[r²SCAN+rVV10] amorphous Ge26Se56S18 (remark: a learned potential made the glass): density = 3.762 g/cm^3, Young modulus = 12.789 GPa, mean coordination = 2.520, average bond length d_avg = 2.334 angstrom, formation energy per atom = -0.169 eV per atom
[HSE06] MgZn4S5 (space group No. 156): calculated band gap = 3.45 eV
[r²SCAN+rVV10] Ag2PuCl6 (space group No. 14): valence band effective density of states N_v at room temperature = 3.3e+20 per cm³, spacing between the uppermost valence band and the next one of like spin = 0.00 eV, energy separation between the spin-up and spin-down valence-band maxima = 0.04 eV
[r²SCAN with spin–orbit coupling] MgCrIr2 (space group No. 123): μ_orb of Cr (spins ∥ b) = 0.051 μ_B, orbital moment of Cr for c-axis magnetisation = 0.055 μ_B
[r²SCAN+rVV10] K2LiTlSb2 (space group No. 72): real part of the dielectric function at 633 nm = 6.2, imaginary part of the dielectric function at 633 nm = 10
[GGA-PBEsol] RuNi4Al5 (space group No. 123): calculated band gap = 0.00 eV
[HSE06] FrTlCl3 (space group Fm-3m): calculated band gap = 1.55 eV
[r²SCAN] AgAu2Zn2 (space group No. 127): silver 4d density of states at the Fermi energy per eV per silver atom = 0.032, gold 5d density of states at the Fermi energy per eV per gold atom = 0.052, zinc 3d density of states at the Fermi energy per eV per zinc atom = 0.005
[r²SCAN] CrTiN2 (space group No. 166): plasma frequency ω_p = 4.50 eV, v_F,rms = 5.27 ×10⁵ m/s, product of electrical resistivity ρ and carrier mean free path λ = 13.9 ×10⁻¹⁶ Ω m², lowest plasma frequency ω_p = 3.73 eV, maximum plasma energy ħω_p = 4.85 eV, electrical resistivity times electron mean free path (ρ·λ) for transport along the best axis = 12.3 ×10⁻¹⁶ Ω m²
[HSE06] GaN (gallium nitride), defect pair of substitutional Al on the Ga site and substitutional B on the Ga site: binding energy of the complex for p-type limit, E_F = E_v (positive = bound) = 0.02 eV, binding energy of the complex for E_F = E_v + E_g/2 (positive = bound) = -0.05 eV, binding energy of the complex for n-type limit, E_F = E_c (positive = bound) = -0.05 eV, binding energy of the complex for neutral defects (positive = bound) = -0.05 eV
[r²SCAN] NiHg4 (space group No. 229), (110) surface plane, top layer a half layer of Hg, then NiHg2: scalar surface stress ½ Tr f (positive if tensile) = 0.3 N/m
[r²SCAN] Zr6C2O3N (space group No. 12): maximum ρλ over the transport axes = 23.8 ×10⁻¹⁶ Ω m²